DFT results

[r2SCAN] Hf1 Zn3 Zr12 [P4/mmm], neutral zirconium on the zinc site (Zr_Zn) (site 1 of 2), supercell of 32 atoms (remark: doubtful: the cell, or its vacuum, may be too small for this result): mean outward shift of the defect site's first shell of neighbours = 0.042 Å
[r2SCAN] InGaAl3P5 [Cm], neutral P vacancy (site 2 of 5), 30-atom cell: mean outward shift of the defect site's first shell of neighbours = -0.165 Å, largest shift of a host atom = 0.348 Å
[r2SCAN] Cu5 Mn1 Pt2 [Pbam], neutral manganese monovacancy (V_Mn), supercell of 32 atoms: mean outward shift of the defect site's first shell of neighbours = -0.043 Å, largest shift of a host atom = 0.079 Å
[PBEsol] Sm1 Tl1 [Pm-3m], neutral samarium monovacancy (V_Sm), supercell of 32 atoms: mean outward shift of the defect site's first shell of neighbours = -0.190 Å, largest shift of a host atom = 0.190 Å